CsAgO (space group I4/mmm) by r2SCAN+rVV10 => rms displacement along one axis at 298 K (Cs) 0.145 Å, rms displacement along one axis at 298 K (Ag) 0.138 Å, rms displacement along one axis at 298 K (O) 0.148 Å